When Sr6AgSi2 (space group Immm) is calculated with DFT (r2SCAN), the net moment per formula unit is 0.27 μB.
We ran DFT (r2SCAN) on HfVPd6 (space group P63/mmc) and found that its net moment per formula unit is 0.00 μB.
When Na₂P₃ (space group C2/m) is calculated with r2SCAN+rVV10, the net moment per formula unit is 0.00 μB.
When MgS₂ (space group Pa-3) is calculated with hybrid DFT (HSE06), the net moment per formula unit is 0.00 μB.
We ran DFT (LDA) on Ca₂OsO₄ (space group Cmce) and found that its net moment per formula unit is 0.00 μB.
When BeZnPoTe (space group Pmn2₁) is calculated with r2SCAN+rVV10, the net moment per formula unit is 0.00 μB.
We ran HISS on Rb₂MnI₆ (space group Fm-3m) (remark: other calculations of this phase find no net moment) and found that its net moment per formula unit is 3.00 μB.
When rhombohedral Th₂Fe₇ (space group R-3m) is calculated with DFT (r2SCAN), the net moment per formula unit is 15.58 μB.
We ran DFT-PBE on HfTi₂VS₈ (space group Pmmm) (remark: another spin order may be lower) and found that its net moment per formula unit is 0.93 μB.
We ran DFT (r2SCAN) on Y₁₂Ni₆Bi (space group Im-3) and found that its net moment per formula unit is 1.34 μB.
When calcite-type vanadium borate (space group R-3c) is calculated with DFT-PBEsol, the net moment per formula unit is 2.0 μB.
When ThHf₂N₃ (space group P-3m1) is calculated with DFT (r2SCAN), the net moment per formula unit is 0.00 μB.